crystal, space group, case, method, remark, result
kieserite (MgSO4·H2O), -, O_i center, DD-RSH-CAM, -, (-/2-) defect level above the top of the valence band 6.88 eV; (-/2-) defect level below the bottom of the conduction band 3.91 eV
hafnium disulphide, R-3m, F_S center, HSE06, -, (+/0) defect level above the top of the valence band 1.76 eV; (+/0) defect level below the bottom of the conduction band 0.02 eV
Zn4B6O13, I-43m, "C_O center, 2a site at (0, 0, 0)", HSE06, further charges may be stable, (4+/3+) defect level above the top of the valence band 0.07 eV; (4+/3+) defect level below the bottom of the conduction band 5.41 eV; (3+/2+) defect level above the top of the valence band 1.34 eV; (3+/2+) defect level below the bottom of the conduction band 4.14 eV; (2+/0) defect level above the top of the valence band 1.69 eV; (2+/0) defect level below the bottom of the conduction band 3.79 eV
strontium orthostannate, Cmce, Li_Sr center, r2SCAN with HSE06 band edges, -, (0/-) defect level above the top of the valence band 1.17 eV; (0/-) defect level below the bottom of the conduction band 3.44 eV
beta-LiAsSe2, -, Se_As center, r2SCAN with HSE06 band edges, -, (+/0) defect level above the top of the valence band 0.54 eV; (+/0) defect level below the bottom of the conduction band 0.74 eV; (0/-) defect level above the top of the valence band 0.61 eV; (0/-) defect level below the bottom of the conduction band 0.67 eV
zinc-blende magnesium selenide, F-43m, Vac_Se center, DD-RSH-CAM, further charges may be stable, (2+/0) defect level above the top of the valence band 2.77 eV; (2+/0) defect level below the bottom of the conduction band 1.85 eV; (0/-) defect level above the top of the valence band 4.55 eV; (0/-) defect level below the bottom of the conduction band 0.08 eV
"O-In-Ga-Zn glass (14.3 at.% In, 14.3 at.% Ga and 14.3 at.% Zn, balance O)", -, "Pt_i center, average over sites", r²SCAN, the same calculation in HSE06 failed its lab check; a learned potential made the glass, (3+/2+) defect level above the top of the valence band 0.02 eV; (2+/+) defect level above the top of the valence band 1.64 eV; (+/0) defect level above the top of the valence band 1.24 eV; (2+/0) defect level above the top of the valence band 1.44 eV
ordered Mg0.5Hg0.5SiP2, I-4, Vac_Mg center, DD-RSH-CAM, further charges may be stable, (4+/3+) defect level above the top of the valence band 0.33 eV; (4+/3+) defect level below the bottom of the conduction band 1.90 eV; (3+/-) defect level above the top of the valence band 0.51 eV; (3+/-) defect level below the bottom of the conduction band 1.72 eV; (-/2-) defect level above the top of the valence band 0.84 eV; (-/2-) defect level below the bottom of the conduction band 1.39 eV
Bi2NdO4Br, P4/mmm, Se_Br center, HSE06, further charges may be stable; 4f levels left out, (+/0) defect level above the top of the valence band 0.40 eV; (+/0) defect level below the bottom of the conduction band 1.73 eV; (0/-) defect level above the top of the valence band 1.12 eV; (0/-) defect level below the bottom of the conduction band 1.01 eV
GaMg2PN4, Pmn21, N_Ga center, r2SCAN with HSE06 band edges, -, (2+/+) defect level above the top of the valence band 0.77 eV; (2+/+) defect level below the bottom of the conduction band 3.28 eV; (+/0) defect level above the top of the valence band 0.92 eV; (+/0) defect level below the bottom of the conduction band 3.13 eV; (0/-) defect level above the top of the valence band 2.13 eV; (0/-) defect level below the bottom of the conduction band 1.92 eV
bixbyite indium sesquioxide, Ia-3, (Vac_In–Si_In) defect complex, r²SCAN, the host may rearrange around Si_In–v_In(+3); the host may rearrange around Si_In–v_In(+2), (3+/2+) defect level above the top of the valence band -0.32 eV
CuSrAs, P63/mmc, Cu_Sr center, r2SCAN with HSE06 band edges, -, (0/-) defect level above the top of the valence band 0.01 eV; (0/-) defect level below the bottom of the conduction band 0.53 eV
CuYOSe, P4/nmm, Vac_Se center, r2SCAN with HSE06 band edges, -, (0/-) defect level above the top of the valence band 2.00 eV; (0/-) defect level below the bottom of the conduction band 0.43 eV; (-/2-) defect level above the top of the valence band 2.11 eV; (-/2-) defect level below the bottom of the conduction band 0.32 eV
Bi(HSeO3)(SeO3), Cc, Zr on Bi's site, HSE06, -, (+/-) defect level above the top of the valence band 2.84 eV; (+/-) defect level below the bottom of the conduction band 2.04 eV
β-C2S, P21/c, As_Si center, HSE06, -, (+/-) defect level above the top of the valence band 3.91 eV; (+/-) defect level below the bottom of the conduction band 2.73 eV
ZnTe, F-43m, Ti on Zn's site, DD-RSH-CAM, -, (+/0) defect level above the top of the valence band 0.86 eV; (+/0) defect level below the bottom of the conduction band 1.95 eV
ZnBe2S3, Fdd2, Li on Zn's site, r2SCAN with HSE06 band edges, further charges may be stable, (0/-) defect level above the top of the valence band 0.57 eV; (0/-) defect level below the bottom of the conduction band 3.54 eV
ordered CuGaTe0.5S1.5, C2, Mg_Ga center, HSE06, -, (0/-) defect level above the top of the valence band 0.05 eV; (0/-) defect level below the bottom of the conduction band 1.72 eV
Cu2BaO2, I41/amd, Cu_Ba center, DD-RSH-CAM, -, (2-/3-) defect level above the top of the valence band 3.21 eV; (2-/3-) defect level below the bottom of the conduction band 0.31 eV
4H-SiC, P63mc, Cl on C's site next to a vacancy of Si, HSE06, -, (2+/+) defect level above the top of the valence band 0.83 eV; (2+/+) defect level below the bottom of the conduction band 2.31 eV; (+/0) defect level above the top of the valence band 1.51 eV; (+/0) defect level below the bottom of the conduction band 1.63 eV; (0/-) defect level above the top of the valence band 1.91 eV; (0/-) defect level below the bottom of the conduction band 1.23 eV
Hf3Sr2O8, C2/m, "Vac_Hf center, Wyck. 4h, x/a = 0, y/b = 0.26, z/c = 0.5", r2SCAN with HSE06 band edges, -, (0/-) defect level above the top of the valence band 1.51 eV; (0/-) defect level below the bottom of the conduction band 4.44 eV; (-/2-) defect level above the top of the valence band 2.12 eV; (-/2-) defect level below the bottom of the conduction band 3.84 eV; (2-/4-) defect level above the top of the valence band 2.39 eV; (2-/4-) defect level below the bottom of the conduction band 3.56 eV
Sr6Sc2Al4O15, C2, "Li on Sr's site, site 4c at 0.17 0.53 0.5", r2SCAN with HSE06 band edges, -, (0/-) defect level above the top of the valence band 1.32 eV; (0/-) defect level below the bottom of the conduction band 4.45 eV
monoclinic arsenic(III) telluride, -, H_i center, r2SCAN+rVV10 with HSE06 band edges, -, (+/-) defect level above the top of the valence band 0.39 eV; (+/-) defect level below the bottom of the conduction band 0.37 eV
monoclinic zirconium oxide, -, (N_O–Mg_Zr) defect complex, r²SCAN, Mg_Zr–N_O(+5) has rearranged away from the named sites; Mg_Zr–N_O(+5) may not be converged, (5+/3+) defect level above the top of the valence band 0.24 eV